crystal & symmetry & system & method & remark & result & experimental value \\
\hline
tetragonal Zn$_8$AlSi$_7$Sb$_{16}$ & I$\bar{4}$ & - & HSEsol & - & volume 26.9 Å³ per atom & - \\
monoclinic ordered Ga$_{1.5}$Al$_{1.5}$O$_4$(0 0 1) surface & Cm & - & r2SCAN meta-GGA & may be polar & surface energy 0.92 J/m² & - \\
C10H16O2 & P21 & - & r2SCAN+rVV10 & - & electrons per atom (filled shells, C 2p) 2.9; band centre from the valence band top (filled shells, C 2p) -4.32 eV; electrons per atom (filled shells, H 1s) 0.7; band centre from the valence band top (filled shells, H 1s) -4.88 eV; electrons per atom (filled shells, O 2p) 4.6; band centre from the valence band top (filled shells, O 2p) -3.19 eV & - \\
Ag3(SO4)Cl & P-43m & - & HSE06 hybrid DFT & - & calculated band gap 2.84 eV & - \\
monoclinic Na$_2$MgHf$_2$Te$_6$ & C2/m & - & r2SCAN+rVV10 & - & electrons per atom (filled shells, Hf 5d) 2.7; electrons per atom (filled shells, Te 5s) 1.8; band centre from the valence band top (filled shells, Te 5s) -10.88 eV; electrons per atom (filled shells, Te 5p) 4.8; band centre from the valence band top (filled shells, Te 5p) -2.43 eV & - \\
cubic ZrRu$_2$Si & Fm$\bar{3}$m & -3% [001] uniaxial strain & PBEsol on HSE06 bands with spin–orbit coupling & - & electron mobility at 300 K (mean over directions) 94.74 cm²/(V s); electron mobility at 300 K (along the stress) 7.546 cm²/(V s); electron mobility at 300 K (across the stress, on average) 138.3 cm²/(V s) & - \\
monoclinic Cs$_4$Re$_6$Se$_{13}$ & C2/c & - & r2SCAN+rVV10 & - & calculated least direct gap with spin-orbit coupling 1.23 eV & - \\
hexagonal SrIn$_{12}$O$_{19}$ & P6$_3$/mmc & - & r2SCAN meta-GGA & - & volume 13.6 Å³ per atom & - \\
orthorhombic CaP$_6$N$_{12}$H$_4$ & Cmce & - & r2SCAN meta-GGA & - & electrons per atom (filled shells, P 3p) 1.5; band centre from the valence band top (filled shells, P 3p) -6.79 eV; electrons per atom (filled shells, N 2p) 4.4; band centre from the valence band top (filled shells, N 2p) -3.62 eV; electrons per atom (filled shells, H 1s) 0.4; band centre from the valence band top (filled shells, H 1s) -7.36 eV & - \\
cubic WMo & Fd$\bar{3}$m & - & Eliashberg theory (on r2SCAN's linear response, with PBEsol's spin-orbit correction) & - & Sommerfeld coefficient γ in r2SCAN, with any correction for spin-orbit coupling 2.50 mJ/(mol K²); superconducting temperature by anisotropic Eliashberg theory in r2SCAN, with any correction for spin-orbit coupling 0.0 K; electron-phonon coupling λ 0.29; superconducting temperature by isotropic Eliashberg theory in r2SCAN, with any correction for spin-orbit coupling 0.0 K; product of λ and the phonons' mean square energy in r2SCAN, with any correction for spin-orbit coupling 155 meV²; logarithmic mean energy of the phonons that couple 21.4 meV & - \\
As2S5 & C2/c & - & DFT-LDA & doubtful: it includes the strain energy of another functional's geometry & formation energy -0.11 eV per atom & As2S5 (amorphous): formation enthalpy -34.76 kcal/mol (298 K) \\
rhombohedral Zr$_2$GaP & R$\bar{3}$m & - & HSE12 & without LO-TO splitting & highest zone-center phonon 380 cm⁻¹ & - \\
tetragonal Zr$_2$MnNi$_9$ & P4/mmm & - & r2SCAN meta-GGA & - & plasma frequency 3.29 eV; rms Fermi velocity 3.60 ×10⁵ m/s; resistivity times mean free path 19.8 ×10⁻¹⁶ Ω m²; lowest plasma frequency 2.55 eV; highest plasma frequency 3.61 eV; resistivity times mean free path along best axis 16.1 ×10⁻¹⁶ Ω m² & - \\
monoclinic Ag$_2$CdSnSeS$_3$ & Cm & point defect Nd$_{\mathrm{Cd}}$, growth conditions most conducive to defect formation & r2SCAN+rVV10 with HSE06 band edges & - & formation energy with Fermi level at valence band top (charge +1) 0.74 eV; formation energy with Fermi level at valence band top (charge 0) 1.85 eV; formation energy with Fermi level at valence band top (charge -1) 3.42 eV & - \\
orthorhombic Rb$_3$In$_2$Bi$_3$ & Cmcm & - & r2SCAN+rVV10 & - & band centre from the Fermi level (filled shells, Bi 6s) -10.60 eV; electrons per atom (filled shells, Bi 6p) 3.8; band centre from the Fermi level (filled shells, Bi 6p) -1.92 eV & - \\
IrGe(011)/PbSe(110) interface & - & - & r2SCAN+rVV10 & - & shortest distance across 2.44 Å; interface dipole 0.573 eV & - \\
Hf4CuC3 & P63/mmc & - & r2SCAN meta-GGA & - & volume 13.9 Å³ per atom & - \\
trigonal SnVMoS$_6$ & P3m1 & P = 4 GPa & TASK & - & calculated band gap 0.00 eV & - \\
orthorhombic Al$_2$Te$_2$Se & Imm2 & evaluated at temperature T = 600 K & r2SCAN+rVV10 & - & median free path (heat carriers) 24 nm; median speed (heat carriers) 1.8 km/s; median lifetime (heat carriers) 13 ps & - \\
orthorhombic Y$_5$Ge$_6$(0 0 1) surface & Cmmm & Y$_2$Ge$_4$ termination above Y$_3$Ge$_2$ & r2SCAN meta-GGA & - & work function 3.97 eV & - \\
AlP(110) deposited on GaAs(100), lattice match 2 & - & - & r2SCAN+rVV10 with HSE06 band edges & - & valence offset (film less substrate) -0.659 eV; conduction offset (film less substrate) 0.300 eV & - \\
Er(0001) contact to tetragonal HfO$_2$(101) & - & - & r2SCAN+rVV10 with HSE06 band edges & this method failed a lab check: a barrier's change between two metals on one substrate; 4f levels left out & electron barrier 1.46 eV; hole barrier 4.85 eV & - \\
rhombohedral LiSr$_3$Be$_3$(BO$_3$)$_3$F$_4$ & R3m & evaluated at temperature T = 300 K & r2SCAN meta-GGA & - & frequency below which heat is carried (50%) 63 cm-1; frequency below which heat is carried (90%) 336 cm-1 & - \\
C5H12Cl2N4OZn & P-1 & at 3 GPa & DD-PBE0 & - & calculated band gap 7.20 eV & - \\
HfZrSi2O8 & I-4 & +2.4% biaxial strain in the (001) plane & HSEsol & - & calculated band gap 5.82 eV & - \\
orthorhombic CsGdZnSe$_3$ & Cmcm & - & r2SCAN+rVV10 & - & energy above hull 0.0 meV/atom; cohesive energy 4.12 eV/atom; density 5.46 g/cm³ & density 5.439 g/cm³ (orthorhombic, 153 K, X-ray density) \\
Ba2AuAs & Fm-3m & temperature: 300, mass of: Ba, mass: 226.0 & Boltzmann equation in r2SCAN+rVV10, with Ba's mass set to 226 & - & share of the lattice thermal conductivity that is tunnelling between modes at 300 K by the Boltzmann equation in r2SCAN, with one element's mass changed 6.21 %; share of the heat-carrying phonons' scattering that is by four-phonon collisions at 300 K by the Boltzmann equation in r2SCAN, with one element's mass changed 23.6 %; free path beyond which half of the heat is carried at 300 K by the Boltzmann equation in r2SCAN, with one element's mass changed 5.7 nm; lattice thermal conductivity along a at 300 K by the Boltzmann equation in r2SCAN, with one element's mass changed 1.02 W/(m K); lattice thermal conductivity along b at 300 K by the Boltzmann equation in r2SCAN, with one element's mass changed 1.02 W/(m K); lattice thermal conductivity along c at 300 K by the Boltzmann equation in r2SCAN, with one element's mass changed 1.02 W/(m K) & - \\
Bi14O16(SeO4)5 & C2 & interstitial H & r2SCAN with HSE06 band edges & - & transition level above valence band (+1/-1) 2.12 eV; transition level below conduction band (+1/-1) 1.74 eV & - \\
tetragonal MoRu$_4$Al$_3$ & P4/mmm & - & PET-OMat-S (machine-learned potential) & - & elastic constant C44 101.1 GPa; Poisson's ratio (Hill average) 0.293; longitudinal speed of sound in a polycrystal 6.499 km/s; transverse speed of sound in a polycrystal 3.518 km/s; elastic Debye temperature 486.3 K & - \\
rhombohedral Sr$_2$CuAu$_6$Si & R$\bar{3}$m & - & r2SCAN meta-GGA & - & states at the Fermi level 0.36 per eV per atom & - \\
CsTlZrF6 & P312 & - & GGA-PBEsol & - & mean electronic relative permittivity 2.215; long-wavelength refractive index (mean over directions) 1.488; birefringence (extraordinary less ordinary index) -0.092 & - \\
UCoGa5 & P4/mmm & +3% uniaxial strain along [001] & r2SCAN meta-GGA & - & mean transverse strain -0.773 % & - \\